Calculated properties

At the r²SCAN level, BiY3O7 (space group Cmcm) shows a cell volume V of 608.1 Å³, a number of atoms in the cell of 44 and a volume per atom of 13.82 Å³.

At the rSCAN level, Cu6Mg2B (space group Fm-3m) shows a volume of the unit cell (Z = 4) of 449.2 Å³.

At the r²SCAN level, Pd2PtAl5 (space group I4/mmm) shows a unit cell volume (16 atoms) of 232.5 Å³.

At the GGA-PBEsol level, Bi3AuCo (space group P21/m) shows a unit cell volume of 238.4 Å³ and a number of formula units Z of 2.

At the optB86b-vdW level, Tl2SeO4 (space group Pnma) shows a volume of the conventional unit cell (28 atoms) of 523.0 Å³.

According to r2SCAN+U, ScFe8Mn7La8Ca8O48 (space group P1) has a volume of the unit cell (Z = 1) of 913.6 Å³.

According to PET-OMat-S (machine-learned potential), Tm2Ni2Al (space group Immm) has a conventional cell volume of 181.4 Å³ and a number of formula units Z of 2.

According to GGA-PBE, Fe (space group Fm-3m) (remark: doubtful) has a cell volume of 41.51 Å³ and a number of atoms in the cell of 4.

According to r²SCAN, NiNbB3 (space group Cmcm) has a volume of the conventional unit cell (20 atoms) of 176.4 Å³.

According to rVV10, TiWS2Se2 (space group P3m1) has a unit cell volume of 123.2 Å³ and a number of atoms in the cell of 6.

According to r2SCAN+rVV10, hexagonal SmO3H3 has a conventional cell volume (14 atoms) of 126.1 Å³.

According to HSE, ZnSiN2 (zinc silicon nitride) (space group P3m1) has a cell volume (4 atoms) of 36.24 Å³ and a volume per atom of 9.060 Å³.

At the r²SCAN level, MoSc15Bi16O48 (space group R3) shows a unit cell volume (hexagonal axes) of 3302 Å³, a number of atoms in the cell of 240 and a volume per atom of 13.76 Å³.

At the GGA-PBEsol level, Al5In2As6Sb (space group R3m) shows a conventional cell volume (hexagonal axes) of 1056 Å³ and a number of atoms in the cell of 42.

At the MACE-MPA-0 (machine-learned potential) level, Ba2IrH5 (space group I4mm) shows a cell volume of 269.3 Å³ and a number of atoms in the cell of 16.

According to r²SCAN, TiB3O6 (space group Pnma) has a unit cell volume of 470.8 Å³ and a number of atoms in the cell of 40.

According to MACE-MPA-0 (machine-learned potential), Fe2ZnB2 (space group Cmmm) has a unit cell volume of 91.19 Å³ and a number of atoms in the cell of 10.

At the r2SCAN+D4 level, S3O4Cl6 (space group C2) shows a volume of the conventional unit cell (Z = 2) of 571.7 Å³.

According to PET-OMat-S (machine-learned potential), CuPdCoFe (space group Pmmm) has a volume of the conventional unit cell (Z = 1) of 50.51 Å³.

At the Stillinger-Weber (force field) level, ZnCd5S4Te2 (space group P3m1) shows a unit cell volume of 318.0 Å³ and a number of formula units Z of 1.

According to GGA-PBEsol, NbWZrC3 (space group P3m1) has a volume of the conventional unit cell (6 atoms) of 67.31 Å³.

According to r2SCAN+rVV10, CuTlRbBr4 (space group P-1) has a conventional cell volume (Z = 2) of 437.5 Å³.

At the GGA-PBEsol level, CaNiN (calcium nickel nitride) (space group P42/mmc) shows a volume of the conventional unit cell (6 atoms) of 85.78 Å³.

According to r2SCAN+rVV10, Ag3Tb2RbTe5 (space group Cmcm) has a cell volume V of 1327 Å³, a number of formula units Z of 4 and a volume per atom of 30.16 Å³.

According to r²SCAN, PtMg6 (space group Cmcm) has a volume of the conventional unit cell (28 atoms) of 568.7 Å³.

At the PET-OMat-S (machine-learned potential) level, NiPtSi2 (space group P4mm) shows a volume of the unit cell (Z = 1) of 53.19 Å³.

According to r2SCAN+rVV10, MnKAs (space group P4/nmm) has a volume of the conventional unit cell (6 atoms) of 145.2 Å³.

According to r²SCAN, Li2MoO4 (space group I4/mmm) has a cell volume V of 469.8 Å³, a number of formula units Z of 4 and a volume per atom of 16.78 Å³.

According to PET-OMAD-S (machine-learned potential), MgSiN2 (magnesium silicon nitride) (space group P3m1) has a cell volume V of 43.56 Å³ and a number of formula units Z of 1.

At the PET-OMat-S (machine-learned potential) level, Co2NbTaSiGe (space group I-4) shows a unit cell volume of 365.5 Å³, a number of formula units Z of 4 and a volume per atom of 15.23 Å³.

At the SevenNet-l3i5 (machine-learned potential) level, Os4GeSi3 (space group R3) shows a volume of the unit cell (hexagonal axes, 24 atoms) of 335.3 Å³.

According to r2SCAN+rVV10, Np2ScCs3S6 (space group C2/m) has a conventional cell volume of 689.5 Å³, a number of formula units Z of 2 and a volume per atom of 28.73 Å³.